Simulation summary

* Sc4SnSiO4 [No. 65]: GGA-PBEsol conventional cell volume 319.4 Å³, number of atoms in the cell 20
* ScSe4 [No. 124]: WC cell volume V (10 atoms) 229.3 Å³
* TlSbTeO6 [No. 149]: SevenNet-0 (machine-learned potential) cell volume V 155.3 Å³, number of formula units Z 1
* MgZn3S2TeSe [No. 6]: r²SCAN cell volume 185.1 Å³, number of formula units Z 1, volume per atom 23.14 Å³
* CuAlP2S6 [No. 147]: HSE06+D3 unit cell volume 377.0 Å³, number of formula units Z 2
* Sr2CdFeO4 [I4/mmm]: GGA-PBEsol unit cell volume (16 atoms) 225.9 Å³
* wurtzite ZnO: GGA-PBE volume of the conventional unit cell 49.34 Å³, number of atoms in the cell 4
* BaMgSn2Se6 [I4/mcm]: r²SCAN unit cell volume 1310 Å³, number of atoms in the cell 40, volume per atom 32.75 Å³
* Ru2CuAl [No. 123]: r²SCAN unit-cell volume (4 atoms) 51.50 Å³
* CdMg2ZnS4 [No. 5]: PET-OMAD-S (machine-learned potential) unit cell volume (16 atoms) 354.8 Å³, volume per atom 22.17 Å³
* CdSnO2 [No. 99]: PBE+D3(BJ) unit cell volume (4 atoms) 68.11 Å³
* LiPbSeBr [P4/nmm]: optB86b-vdW unit cell volume (Z = 2) 209.7 Å³